Formula & Method & Remark & Result \\
\hline
orthorhombic Y$_3$TaO$_7$(100) on cubic SrZrO$_3$(110) & r2SCAN+rVV10 & - & work of separation 1.64 J/m2; minimum distance across the interface d$_{min}$ 2.06 Å; interfacial dipole shift -1.07 eV \\
tetragonal Fe$_2$B(211) on orthorhombic AlInN$_2$(010) [wurtzite (10-10)] & r2SCAN+rVV10 & this method failed a lab check: work of separation & work of separation 2.75 J/m2 \\
cubic GeTe(111) on rhombohedral RbSmO$_2$(0001) & r2SCAN+rVV10 & - & work of separation 0.27 J/m2; minimum distance across the interface d$_{min}$ 3.46 Å; interfacial dipole shift 2.45 eV \\
tetragonal NbAs(101) on MAX-phase Ti$_2$GaN(0001) & r2SCAN+rVV10 & - & work of separation 3.96 J/m2; minimum distance across the interface d$_{min}$ 2.37 Å; ΔΦ (NbAs relative to Ti$_2$GaN) -0.410 eV \\
Pm-3m Ni3Si(100) on P21/c Pt5Se4(001) & r2SCAN+rVV10 & - & work of separation 2.56 J/m2; minimum distance across the interface d$_{min}$ 2.29 Å; ΔΦ (Ni$_3$Si relative to Pt$_5$Se$_4$) -0.37 eV \\
I41/amd HfSiO4(101) on I-4 BAsO4(100) & r2SCAN+rVV10 & - & work of separation 0.42 J/m2; minimum distance across the interface d$_{min}$ 2.29 Å; interfacial dipole shift 0.20 eV \\
C15 HfMo$_2$(111) on tetragonal GeO$_2$(101) & r2SCAN+rVV10 & this method failed a lab check: work of separation & work of separation 5.34 J/m2 \\
P-3m1 SnS2(0001) on F-43m BeSe(111)A & r2SCAN+rVV10 & - & work of separation 0.421 J/m2; minimum distance across the interface d$_{min}$ 2.28 Å; interfacial dipole shift -0.0911 eV \\
cubic LaSb(100) on cubic CoSi$_2$(111) & r2SCAN+rVV10 & - & work of separation 1.52 J/m2; minimum distance across the interface d$_{min}$ 2.74 Å; ΔΦ (LaSb relative to CoSi$_2$) -1.45 eV \\
tetragonal ZrSiSe(001) on tetragonal La$_2$O$_2$Te(102) & r2SCAN+rVV10 & this method failed a lab check: work of separation & work of separation 0.39 J/m2 \\
TiO$_2$(101) [I4$_1$/amd] on trigonal SrMg$_2$N$_2$(0001) & r2SCAN+rVV10 & - & work of separation 1.30 J/m2; minimum distance across the interface d$_{min}$ 1.74 Å; interfacial dipole shift 1.45 eV \\
C15 ScNi$_2$(111) on rhombohedral NaNO$_3$(0001) & r2SCAN+rVV10 & this method failed a lab check: work of separation & work of separation 6.58 J/m2 \\
hexagonal Mg(0001) on hexagonal SrAgP(10$\bar{1}$2), lattice match 2 & r2SCAN+rVV10 & this method failed a lab check: work of separation & work of separation 1.18 J/m2 \\
Mo(110) on LaOCl(001) (matlockite type) & r2SCAN+rVV10 & this method failed a lab check: a work of adhesion's change between two substrates & work of separation 0.74 J/m2; interfacial work of adhesion (bounded above by 2γ of the metal) 0.74 J/m2; contact angle 141 ° \\
trigonal PtSe$_2$(0001) on rhombohedral RbPrSe$_2$(0001) & r2SCAN+rVV10 & this method failed a lab check: work of separation & work of separation 0.267 J/m2 \\
TiSi$_2$(010) [Fddd] on monoclinic Li$_3$TaO$_4$(001) & r2SCAN+rVV10 & this method failed a lab check: work of separation & work of separation 1.03 J/m2 \\
Pnnm InS(010) on P42/nmc Zn3P2(101) & r2SCAN+rVV10 & - & work of separation 0.66 J/m2; minimum distance across the interface d$_{min}$ 2.33 Å \\
TiSi$_2$(111) [Fddd] on cubic SrO(100) & r2SCAN+rVV10 & this method failed a lab check: work of separation & work of separation 1.11 J/m2 \\
La(001) on Ta$_2$O$_5$(100) (B-type pentoxide type) & r2SCAN+rVV10 & this method failed its lab check & work of separation 2.28 J/m2; interfacial work of adhesion (bounded above by 2γ of the metal) 1.68 J/m2; contact angle 0 ° \\
orthorhombic Ir$_2$Si(010) on cubic ZnS(110) & r2SCAN+rVV10 & this method failed a lab check: work of separation & work of separation 1.48 J/m2 \\
monoclinic TaAs$_2$(10$\bar{1}$) on cubic AlP(110) & r2SCAN+rVV10 & this method failed a lab check: work of separation & work of separation 0.76 J/m2 \\
P21/m MoTe2(001) on F-43m CdSe(110), fit 2 & r2SCAN+rVV10 & this method failed a lab check: work of separation & work of separation 0.279 J/m2 \\
tetragonal ZrAl$_3$(001) on cubic ZnS(110) & r2SCAN+rVV10 & this method failed a lab check: work of separation & work of separation 1.28 J/m2 \\
tetragonal MgF$_2$(110) on orthorhombic TcP$_3$(100) & r2SCAN+rVV10 & - & work of separation 0.22 J/m2; minimum distance across the interface d$_{min}$ 2.44 Å; interfacial dipole shift -0.07 eV \\